Computed values

According to r2SCAN meta-GGA, monoclinic PdK₂H₂F₈ (space group P2₁/c) has a unit cell volume (26 atoms) of 361.7 Å³.

According to MACE-MPA-0 (machine-learned potential), tetragonal ZrAlAgTe₄ (space group I-4) has a unit cell volume (Z = 2) of 522.7 Å³.

At the r2SCAN meta-GGA level, cubic Ga₄As₃P (space group P-43m) shows a unit cell volume of 178.2 Å³ and a number of formula units Z of 1.

According to PBE0, cubic tricesium hexafluoroaluminate (Cs₃AlF₆) (space group Fm-3m) has a unit cell volume (40 atoms) of 812.0 Å³.

At the DFT (PBE) level, trigonal VZrN₂ (space group P-3m1) (remark: doubtful) shows a unit cell volume of 43.12 Å³ and a number of formula units Z of 1.

At the HSE06 hybrid DFT level, AlScCu2O2Te2 (space group P4mm) shows a unit cell volume (8 atoms) of 129.0 Å³.

At the r2SCAN meta-GGA level, TiSnO4 (space group I41/amd) shows a unit cell volume of 289.8 Å³, a number of formula units Z of 4 and a volume per atom of 12.07 Å³.

At the r²SCAN+rVV10 level, monoclinic CoAg₄S₃ (space group Pc) shows a unit cell volume (Z = 8) of 1139 Å³ and a volume per atom of 17.80 Å³.

According to MACE-MPA-0 (machine-learned potential), monoclinic SnIn₂Pd₅CuSb (space group Pm) has a unit cell volume of 192.8 Å³, a number of formula units Z of 1 and a volume per atom of 19.28 Å³.

According to r²SCAN+rVV10, tetragonal TiBaLi₂S₄ (space group I-42m) has a unit cell volume (Z = 2) of 363.5 Å³.

According to r2SCAN meta-GGA, orthorhombic Ag₅PS₄Cl₂ (space group Amm2) has a unit cell volume of 515.4 Å³, a number of formula units Z of 2 and a volume per atom of 21.47 Å³.

At the AM05 level, trigonal In₂Pd₂MgBa (space group P-3m1) shows a unit cell volume of 144.3 Å³ and a number of atoms in the cell of 6.